Crystal; Space group; Theory; Remark; Result
tetragonal CaRuO3; I4/mcm; MACE-MPA-0 (machine-learned potential); -; "unit-cell volume (Z = 4) 237.0 Å³; volume per atom 11.85 Å³"
NaCl-type HfC; -; PBEsol; -; "cell volume V (Z = 4) 98.24 Å³; volume per atom 12.28 Å³"
cubic Ca2ScRuO6; Fm-3m; r2SCAN; not the ground state; "volume of the conventional unit cell 491.2 Å³; number of atoms in the cell 40"
monoclinic NiPS3; C2/m; rev-vdW-DF2; -; "conventional cell volume (20 atoms) 362.2 Å³; volume per atom 18.11 Å³"
L12 Ni3Ge; -; MACE-MPA-0 (machine-learned potential); -; "unit-cell volume 45.74 Å³; number of formula units Z 1"
rhombohedral Li3LuBr6; R3; PBEsol+D3; -; "unit cell volume (hexagonal axes) 720.0 Å³; number of formula units Z 3"
tetragonal PtAg3Zn4; P4/mmm; PBEsol; -; "cell volume (8 atoms) 118.9 Å³; volume per atom 14.86 Å³"
tetragonal ScCoNiB2; I-4m2; AM05; -; "conventional cell volume 99.11 Å³; number of atoms in the cell 10"
tetragonal Ni8Al3B; P422; PBEsol; -; "unit cell volume (Z = 1) 132.9 Å³; volume per atom 11.08 Å³"
tetragonal NdAlGe; I41md; PBE0; -; unit cell volume (Z = 4) 264.8 Å³
monoclinic TlGeAsO4; P21/m; r2SCAN+rVV10; -; "unit-cell volume 248.9 Å³; number of formula units Z 2"
cubic PaCo2Al; Fm-3m; r2SCAN; -; "volume of the conventional unit cell (16 atoms) 255.5 Å³; volume per atom 15.97 Å³"
monoclinic ordered Mg0.5Hg0.5WO4; P2; r2SCAN+rVV10; -; "unit cell volume (12 atoms) 143.8 Å³; volume per atom 11.99 Å³"
alpha-LiGaO2; -; HSE06; -; "cell volume V (hexagonal axes) 105.5 Å³; number of formula units Z 3; volume per atom 8.790 Å³"
211 MAX phase Nb2AlC; -; AM05; -; "volume of the unit cell 114.2 Å³; number of formula units Z 2"
RbNa2H3; Immm; PBEsol; -; "unit-cell volume 214.0 Å³; number of formula units Z 2; volume per atom 17.83 Å³"